Calculated properties

crystal, symmetry, method, remark, result
α-ThSi2, -, DFT-PBE, -, net magnetic moment 0.00 μB per formula unit
fluoborite (Mg3(BO3)F3), -, DFT-r2SCAN, -, total magnetic moment 0.00 μB/formula unit
MnPO4, C2/c, r²SCAN+U, -, magnetic moment per formula unit 4.00 μB
orthorhombic MgSiP2, "Pmc21, No. 26", DFT-r2SCAN, -, total magnetic moment 0.00 μB per formula unit
tetragonal CsSc2F7, "I4/mcm, No. 140", DFT-r2SCAN, -, magnetic moment per formula unit 0.00 μB
Fe5Co2Ni5, C2/m, BEEF-vdW, another spin order may be lower, net moment 19.33 μB/formula unit
hexagonal CuO, "P6422, No. 181", DFT-r2SCAN, -, magnetic moment 0.00 μB/formula unit
tetragonal Ti4GaGe3Sb3Te, "P4/nmm, No. 129", DFT-r2SCAN, -, total spin moment 0.00 μB per formula unit
triclinic KAgHF6, "P1, No. 1", DFT-r2SCAN, -, magnetic moment 0.00 μB/formula unit
orthorhombic Ni3GeP2, "Cmc21, No. 36", DFT-r2SCAN, -, magnetic moment per formula unit 0.00 μB
K2Tl10U3O15, Cm, DFT-r2SCAN, -, total magnetic moment 0.00 μB per formula unit
CsCl-type ZrCo, -, DFT-PBE, -, total spin moment per formula unit 0.93 μB
orthorhombic Ca2CuO3, "Immm, No. 71", DFT-PBEsol, in its own antiferromagnetic order, magnetic moment 0.00 μB/formula unit
cubic Ba2LuUO6, "Fm-3m, No. 225", r²SCAN+U, -, net magnetic moment per formula unit 0.00 μB
orthorhombic BaZnOS, "Cmcm, No. 63", DFT-HSE06, -, magnetic moment per formula unit 0.00 μB
tetragonal Nb3Mn3C, "I41md, No. 109", DFT-r2SCAN, -, net moment per formula unit 2.23 μB